At the r2SCAN+rVV10 level, MgIn2Se4 (R-3m) shows an rms thermal displacement of Mg atoms parallel to c at 298 K of 0.142 Å, an rms thermal displacement of Mg atoms normal to the c axis at 298 K of 0.130 Å, an rms thermal displacement of In atoms parallel to c at 298 K of 0.121 Å, an rms thermal displacement of In atoms normal to the c axis at 298 K of 0.116 Å, an rms thermal displacement of Se atoms parallel to c at 298 K of 0.116 Å and an rms thermal displacement of Se atoms normal to the c axis at 298 K of 0.116 Å.
According to r2SCAN+rVV10, As4 Ba3 Si2 (#15) has an rms displacement of As along the a axis at 298 K of 0.107 Å, a root mean square displacement (RMSD) of As along the crystallographic b axis at 298 K of 0.096 Å and an rms thermal displacement of As atoms parallel to c at 298 K of 0.099 Å.
At the DFT-r2SCAN level, BaMgF4 (Cmc21) shows an rms displacement of Ba along the a axis at 298 K of 0.078 Å, a root mean square displacement (RMSD) of Ba along the crystallographic b axis at 298 K of 0.131 Å, an rms thermal displacement of Ba atoms parallel to c at 298 K of 0.106 Å, an rms displacement of Mg along the a axis at 298 K of 0.088 Å, a root mean square displacement (RMSD) of Mg along the crystallographic b axis at 298 K of 0.086 Å and an rms thermal displacement of Mg atoms parallel to c at 298 K of 0.081 Å.
At the DFT-r2SCAN level, V2C (vanadium hemicarbide) (#164) shows an rms thermal displacement of V atoms parallel to c at 298 K of 0.052 Å, an rms thermal displacement of V atoms normal to the c axis at 298 K of 0.055 Å, an rms thermal displacement of C atoms parallel to c at 298 K of 0.062 Å and an rms thermal displacement of C atoms normal to the c axis at 298 K of 0.057 Å.
According to r2SCAN+U, Bi2NiZrO6 (P21/c) has an rms displacement of Bi along the a axis at 298 K of 0.081 Å, a root mean square displacement (RMSD) of Bi along the crystallographic b axis at 298 K of 0.084 Å, an rms thermal displacement of Bi atoms parallel to c at 298 K of 0.096 Å, an rms displacement of Ni along the a axis at 298 K of 0.072 Å, a root mean square displacement (RMSD) of Ni along the crystallographic b axis at 298 K of 0.073 Å and an rms thermal displacement of Ni atoms parallel to c at 298 K of 0.070 Å.
According to DFT-r2SCAN, calcium dihydroxide-II has an rms displacement of H along the a axis at 298 K of 0.154 Å, a root mean square displacement (RMSD) of H along the crystallographic b axis at 298 K of 0.159 Å and an rms thermal displacement of H atoms parallel to c at 298 K of 0.180 Å.
According to r2SCAN+rVV10, ZnIn2Te2Se2 (P1) has an rms displacement of Te along the a axis at 298 K of 0.119 Å, a root mean square displacement (RMSD) of Te along the crystallographic b axis at 298 K of 0.115 Å, an rms thermal displacement of Te atoms parallel to c at 298 K of 0.115 Å, an rms displacement of Se along the a axis at 298 K of 0.116 Å, a root mean square displacement (RMSD) of Se along the crystallographic b axis at 298 K of 0.119 Å and an rms thermal displacement of Se atoms parallel to c at 298 K of 0.114 Å.
At the DFT-r2SCAN level, Cd2P3I (C2/c) shows an rms displacement of Cd along the a axis at 298 K of 0.116 Å, a root mean square displacement (RMSD) of Cd along the crystallographic b axis at 298 K of 0.117 Å, an rms thermal displacement of Cd atoms parallel to c at 298 K of 0.129 Å, an rms displacement of P along the a axis at 298 K of 0.093 Å, a root mean square displacement (RMSD) of P along the crystallographic b axis at 298 K of 0.090 Å and an rms thermal displacement of P atoms parallel to c at 298 K of 0.089 Å.
At the DFT-r2SCAN level, Ca4 P4 Si1 (#137) shows an rms thermal displacement of Ca atoms parallel to c at 298 K of 0.103 Å, an rms thermal displacement of Ca atoms normal to the c axis at 298 K of 0.095 Å, an rms thermal displacement of Si atoms parallel to c at 298 K of 0.078 Å, an rms thermal displacement of Si atoms normal to the c axis at 298 K of 0.081 Å, an rms thermal displacement of P atoms parallel to c at 298 K of 0.096 Å and an rms thermal displacement of P atoms normal to the c axis at 298 K of 0.087 Å.
According to DFT-r2SCAN, Cu1 Ge4 O12 Y2 (#2) has an rms displacement of Ge along the a axis at 298 K of 0.081 Å, a root mean square displacement (RMSD) of Ge along the crystallographic b axis at 298 K of 0.079 Å, an rms thermal displacement of Ge atoms parallel to c at 298 K of 0.085 Å, an rms displacement of O along the a axis at 298 K of 0.109 Å, a root mean square displacement (RMSD) of O along the crystallographic b axis at 298 K of 0.109 Å and an rms thermal displacement of O atoms parallel to c at 298 K of 0.106 Å.
At the DFT-r2SCAN level, In2AlN3 (Cmc21) shows an rms displacement of In along the a axis at 298 K of 0.065 Å, a root mean square displacement (RMSD) of In along the crystallographic b axis at 298 K of 0.066 Å, an rms thermal displacement of In atoms parallel to c at 298 K of 0.070 Å, an rms displacement of Al along the a axis at 298 K of 0.061 Å, a root mean square displacement (RMSD) of Al along the crystallographic b axis at 298 K of 0.061 Å and an rms thermal displacement of Al atoms parallel to c at 298 K of 0.063 Å.
According to DFT-r2SCAN, Li2PdP2O7 (Imma) has an rms displacement of Li along the a axis at 298 K of 0.136 Å, a root mean square displacement (RMSD) of Li along the crystallographic b axis at 298 K of 0.113 Å, an rms thermal displacement of Li atoms parallel to c at 298 K of 0.160 Å, an rms displacement of Pd along the a axis at 298 K of 0.106 Å, a root mean square displacement (RMSD) of Pd along the crystallographic b axis at 298 K of 0.080 Å and an rms thermal displacement of Pd atoms parallel to c at 298 K of 0.112 Å.
At the DFT-r2SCAN level, Nb5Si3 (pentaniobium trisilicide) (#140) shows an rms thermal displacement of Nb atoms parallel to c at 298 K of 0.060 Å, an rms thermal displacement of Nb atoms normal to the c axis at 298 K of 0.056 Å, an rms thermal displacement of Si atoms parallel to c at 298 K of 0.077 Å and an rms thermal displacement of Si atoms normal to the c axis at 298 K of 0.061 Å.
According to DFT-r2SCAN, B6 Ho1 O18 Sc1 Sr6 (#148) has an rms thermal displacement of Sr atoms parallel to c at 298 K of 0.084 Å, an rms thermal displacement of Sr atoms normal to the c axis at 298 K of 0.087 Å, an rms thermal displacement of Ho atoms parallel to c at 298 K of 0.068 Å, an rms thermal displacement of Ho atoms normal to the c axis at 298 K of 0.074 Å, an rms thermal displacement of Sc atoms parallel to c at 298 K of 0.065 Å and an rms thermal displacement of Sc atoms normal to the c axis at 298 K of 0.071 Å.
According to r2SCAN+U, Ba2 F18 Ni7 (#2) has an rms displacement of Ba along the a axis at 298 K of 0.088 Å, a root mean square displacement (RMSD) of Ba along the crystallographic b axis at 298 K of 0.093 Å, an rms thermal displacement of Ba atoms parallel to c at 298 K of 0.096 Å, an rms displacement of Ni along the a axis at 298 K of 0.077 Å, a root mean square displacement (RMSD) of Ni along the crystallographic b axis at 298 K of 0.077 Å and an rms thermal displacement of Ni atoms parallel to c at 298 K of 0.078 Å.
At the DFT-r2SCAN level, CaSnO3 (Pnma) shows an rms displacement of O along the a axis at 298 K of 0.080 Å, a root mean square displacement (RMSD) of O along the crystallographic b axis at 298 K of 0.084 Å and an rms thermal displacement of O atoms parallel to c at 298 K of 0.080 Å.